DFT results

Ru₃SrSb₃ in P6₃/m, hexagonal by r2SCAN → calculated energy gap 0.0 eV
M-Ta₃LiO₈, Hᵢ by DD-RSH-CAM → charge-state transition level (+/0) referenced to the VBM 5.51 eV, charge-state transition level (+/0) under the CBM 0.70 eV, charge-state transition level (0/-) referenced to the VBM 5.58 eV, charge-state transition level (0/-) under the CBM 0.64 eV
crystalline Zr3HfC4 on amorphous Al2O3 with 7 O/nm² between them by r2SCAN (remark: a learned potential made the glass; this method failed its lab check) → effective work function 4.062 eV
Ti₂HfO₆ in C2/m, monoclinic by r2SCAN → E_f -3.4 eV/atom
Co₅Ge in Cmmm, orthorhombic by r2SCAN → ω_max 297 cm-1, first moment of the normalized phonon density of states 193 cm-1, Debye temperature from the mean lattice vibrational frequency 370 K, width of the largest phonon bandgap 0 cm-1, E_ZPE 35.9 meV/atom, c_V(298 K) 0.377 kJ/(kg K)
YPd2Zn3 in P6/mmm by r2SCAN → worst-axis resistivity scaling figure of merit ρ_0 × λ 11.4 ×10⁻¹⁶ Ω m²
Ge₅C in P6̄m2, hexagonal by PET-OMAD-S (machine-learned potential) (remark: without LO-TO splitting) → highest Γ-point phonon frequency 611 cm-1
TiN in P6₃/mmc, hexagonal by r2SCAN → e-ph resistivity at 300 K (I ∥ ab) 28.34 μΩ·cm, ρ_c (phonon-limited, 300 K) 9.618 μΩ·cm, λ_ep 0.353, electronic mean free path ℓ at 300 K 6.840 nm [lab value: TiN (NaCl type, Fm-3m): resistivity = 22 μΩ cm; TiN (rock-salt, Fm-3m): resistivity = 25 μΩ cm]
IrAg₂TlBr₈ in P2/m, monoclinic by r²SCAN+rVV10 → volume per atom 27 Å³ per atom
CaSb in P6̄2m, hexagonal by r²SCAN+rVV10 → E_f -1.1 eV/atom
BiAlSe3 in Ama2 by r²SCAN+rVV10 → m*_DOS,h 2.3 m0, effective valence band density of states (300 K) 8.6e+19 per cm³, ΔE(VB1–VB2) 0.22 eV
In₄TeN₃ in Pm3̄m, cubic by TPSS (remark: doubtful: it includes the strain energy of another functional's geometry) → E_f 0.9 eV/atom
HfS₂ in P6₃/mmc, hexagonal, n-type carriers by HSE06 + SOC → (S²σ/τ)_max at T = 300 K 15 ×10¹⁰ W/(m K² s), (S²σ/τ)_max at T = 600 K 41 ×10¹⁰ W/(m K² s), (S²σ/τ)_max at T = 900 K 78 ×10¹⁰ W/(m K² s)
hexagonal C(0001) contact to monoclinic HfS₃(001) by r²SCAN+rVV10 with HSE06 band edges (remark: this method failed a lab check: a barrier's change between two metals on one substrate) → n-type Schottky barrier height 0.196 eV, p-type Schottky barrier height 1.74 eV
PuNiCeO₆ in P3̄1c, trigonal by r²SCAN+U → distance to the convex hull 100 meV/atom, density ρ 7.46 g/cc
junction between AlAs and Al₀.₇₅In₀.₂₅As on GaAs(110) by HSE06 + SOC → electron barrier from AlAs into Al0.75In0.25As -0.00994 eV, hole barrier from AlAs into Al0.75In0.25As -0.297 eV, calculated E_g(AlAs) 1.97 eV, calculated E_g(Al0.75In0.25As) 1.66 eV
Sc3Zn2Ga in P-3m1 by r2SCAN → mean imaginary part of the interband dielectric function from 800 to 2500 nm 11
Cs2PdF3I in Amm2 by r2SCAN (remark: doubtful) → effective mass of electrons 1.39 m0
ZnAu₄Mg₂Ge in R3̄m, rhombohedral by r2SCAN → wavelength of the reflectance dip 740 nm, R at the reflectance dip 71 %
NiOs15As32 in C2/m by r2SCAN → bulk modulus B_0 175 GPa
Mn15Si26 in I-42d by revPBE+D3 → calculated energy gap 0.0 eV [lab value: band gap = 0.7 eV (single crystal, thermal gap, extrapolated to 0 K, corrected for MnSi precipitates, resistivity vs temperature)]
AgTlS in Pnma, orthorhombic by r2SCAN → static ε_r 30
WTaCoO₆ in P4₂nm, tetragonal by r²SCAN+U → distance to the convex hull 15 meV/atom, density ρ 8.48 g/cc
PtTa₂Ti₂ in I4/mmm, tetragonal by r2SCAN → calculated electronic band gap E_g with SOC included 0.00 eV